formula, symmetry, method, result
Cs2LiTlF6, Fm-3m, HSE06, calculated lowest direct bandgap 5.45 eV; calculated Eg^SOC 5.43 eV; calculated smallest direct gap including spin–orbit coupling (SOC) 5.43 eV
BaH4Mg, Cmcm, r2SCAN, calculated lowest direct bandgap 3.13 eV